DFT results

When MgCo6Ga6 (space group P6/mmm) is calculated with DFT (PBEsol), the unit cell volume (Z = 1) is 166.6 Å³. When Cr3V2O10 (space group C2/m) is calculated with r2SCAN+U, the unit cell volume (Z = 4) is 582.0 Å³. When LiTa3O8 (space group P2_1/c) is calculated with r2SCAN meta-GGA, the unit cell volume (48 atoms) is 549.1 Å³ and the volume per atom is 11.44 Å³. When Sn2CGe (space group P-4m2) is calculated with DFT (PBEsol), the unit cell volume is 86.60 Å³, the number of atoms in the cell is 4 and the volume per atom is 21.65 Å³. When ZrAlNb2C3 (space group Cm) is calculated with HSE06 hybrid DFT, the unit cell volume is 177.8 Å³ and the number of formula units Z is 2. We ran PET-MAD-S 1.6 (machine-learned potential) on Sr2MgWO6 (space group Fm-3m) and found that its unit cell volume is 494.9 Å³ and its number of atoms in the cell is 40. We ran r2SCAN+rVV10 on K2AtBr5 (space group P-1) and found that its unit cell volume is 298.1 Å³, its number of formula units Z is 1 and its volume per atom is 37.26 Å³. When Zr5Ag (space group P4/mmm) is calculated with r2SCAN meta-GGA, the unit cell volume is 133.3 Å³ and the number of atoms in the cell is 6.